Computed values

crystal; space group; functional; result
KYbSiS4; P21; vdW-DF2; "unit cell volume 368.2 Å³; number of formula units Z 2; volume per atom 26.30 Å³"
Heusler CrGeRu₂; -; r2SCAN; "unit cell volume (16 atoms) 212.2 Å³; volume per atom 13.26 Å³"